compound; space group; system; theory; density of electronic states g(E) within roughly 0.2 eV on either side of the Fermi level [states/eV per atom]
Hg₃SbS₄; P4̄3m, cubic; -; r2SCAN; 0.618
Ta₄Ti₃; P6/mmm, hexagonal; keeping the Ta₄V₃ lattice; PBEsol; 1.189
Hf₃Pt; Cmcm, orthorhombic; -; HSE06; 0.721
ordered Sr₁.₅Ca₀.₅Mg; P4/mmm, tetragonal; keeping the Ba₃CaMg₂ lattice; vdW-DF3-opt1; 1.070